DFT results

CdZnGe2P4 (space group I-4); HSE06+SOC; undoped conductivity over relaxation time (900 K): 9.3e-05 ×10¹⁸ per Ω m s
BiInTe (space group Pnma); HSE06+SOC; undoped Seebeck coefficient with scattering by density of states (300 K): -522 μV/K; undoped Seebeck coefficient with scattering by density of states (600 K): -266 μV/K; undoped Seebeck coefficient with scattering by density of states (900 K): -177 μV/K
Rb2HgCdCl6 (space group I4/m); r²SCAN+rVV10; hole mass (in the ab plane): 0.65 m_e; hole mass (along c): 5.3 m_e
Ti2NiIrCu2Ga2 (space group P-4m2); r2SCAN; reflectance (450 nm): 44 %; reflectance (550 nm): 49 %; reflectance (633 nm): 52 %; reflectance (650 nm): 52 %
zircon ScVO4, substitutional N on the O site; r²SCAN with HSE06 band edges (remark: further charges may be stable); transition level above valence band (+3/+1): 1.58 eV; transition level below conduction band (+3/+1): 2.58 eV
Y6Sc2Mg (space group P4_2/mnm); r2SCAN; magnetisation: 0.044 T; spin polarisation at Fermi level: 3 %
olivine-type Mg2SnSe4; r²SCAN+rVV10; nearest neighbours (Sn–Se): 2.50 Å; nearest neighbours (Mg–Se): 2.67 Å
In3Ga2P2As3 (space group R3m); PBEsol; formation energy: -0.22 eV per atom
Ta5NbCd3Ag (space group Amm2); r2SCAN; density: 12.82 g/cm³; mean distance to the nearest neighbour: 2.828 Å; lattice constant a: 4.777 Å; lattice constant b: 4.778 Å; lattice constant c: 16.37 Å; mean distance from Ta to its 8 nearest neighbours: 2.864 Å
Ti5N6 (space group P3), H interstitial defect; r2SCAN; binding energy of one added H atom: 1.29 eV; volume that one added H atom takes up: -0.9 Å³; change of the cell's net moment with one H atom added: 0.00 μB
TiWPtAl3 (space group Amm2), -1% uniaxial strain along [010]; PBEsol; volume: 14.9 Å³ per atom
HfFe6P4 (space group P-6m2); r2SCAN; shear modulus: 116 GPa; Young's modulus: 280 GPa; Poisson ratio: 0.20; density: 8.15 g/cm³; hydrostatic bulk modulus: 158 GPa; universal anisotropy index: 0.01
MgB2F8 (space group C2/m); SevenNet-l3i5+D3(BJ) (machine-learned potential); shear modulus (Hill average): 18.08 GPa; Young's modulus (Hill average): 43.39 GPa; Poisson's ratio (Hill average): 0.200
calcite-type GaBO3, (10-14) face, terminated by O over GaBO, from the bulk band edges; r2SCAN; surface electron affinity: 3.46 eV
Ti4AgSi4 (space group C2/m); r2SCAN; electrons per atom (filled shells, Ti 3d): 3.0; band centre from the Fermi level (filled shells, Ti 3d): -1.75 eV; electrons per atom (filled shells, Ag 4d): 9.6; band centre from the Fermi level (filled shells, Ag 4d): -6.20 eV; electrons per atom (filled shells, Si 3p): 3.1; band centre from the Fermi level (filled shells, Si 3p): -3.82 eV
C9H20Cl4N4O2Si (space group P2_1); r²SCAN+rVV10; electron effective mass: 4.50 electron masses
MgHg4S5 (space group P3m1); r²SCAN+rVV10 (remark: without LO-TO splitting); highest zone-center phonon: 377 cm⁻¹
Ti3MoPd2 (space group Cmmm); r2SCAN; resistivity times mean free path along worst axis: 14.2 ×10⁻¹⁶ Ω m²
Sr3ZnO4 (space group Cmmm); r²SCAN shifted to the HSE06 gap; refractive index at long wavelengths: 1.92; electronic permittivity: 3.70; refractive index at 589 nm: 1.97; birefringence at long wavelengths: 0.035; birefringence at 589 nm: 0.038; Abbe number: 26
TiMoB2 (space group Amm2), (111) face, slab: large; RPBE; adsorption energy of C by RPBE: 0.71 eV; adsorption energy of O by RPBE: -1.54 eV; adsorption energy of C less that of O by RPBE: 2.25 eV
fcc Au(111)/triclinic Te3SeO8(001); r²SCAN+rVV10 (remark: this method failed a lab check: work of separation); work of separation: 0.40 J/m²
CaMgAsF (space group P4/nmm); r2SCAN; formation energy: -2.22 eV per atom
skutterudite UPt4Ge12; r2SCAN; field gradient Vzz (U): 0.00 ×10²¹ V/m²; field gradient Vzz (Ge): 5.03 ×10²¹ V/m²; quadrupole coupling size (Ge): 23.8 MHz; highest NQR line (Ge): 3.95 MHz
Fm-3m ScAs(100) on P21/c Pd7Se2(001); r²SCAN+rVV10; work of separation: 1.88 J/m²; shortest distance across: 2.51 Å; contact potential: -0.62 eV
Cr4GeTe8 (space group F-43m), at 300 K; r²SCAN+rVV10; cubic forces at classical thermal displacements percent of harmonic: 20; four phonon percent of heat carrying phonons scattering: 5; tunnelling percent of conductivity: 2
α-Sm2S3 (space group Pnma); r2SCAN; bulk modulus: 83 GPa
Ga2TeSe4 (space group I4/m); r²SCAN+rVV10; energy above hull: 0.0 meV/atom; cohesive energy: 3.28 eV/atom; density: 5.36 g/cm³; formation energy with spin-orbit coupling: -0.509 eV/atom
RuSiP3O11 (space group R-3c), neutral Ru vacancy, Ru-rich; r2SCAN; formation energy: 3.87 eV
Sr2Al2SiO7 (space group P21), at 300 K; r2SCAN; lattice thermal conductivity (a): 3.4 W/(m K); lattice thermal conductivity (b): 4.4 W/(m K); lattice thermal conductivity (c): 4.2 W/(m K)
YMn2Ga5 (space group I4/mmm); r2SCAN; magnetic moment: 0.00 μB per atom
MgAu2Al (space group P6_3/mmc); r2SCAN; states at Fermi level with spin-orbit coupling: 0.21 per eV per atom
Mo0.5W0.5Te2 on MoTeSe; r²SCAN+rVV10 with HSE06 band edges (remark: this method failed a lab check: barrier for holes); hole barrier from the lower sheet into the upper: -0.775 eV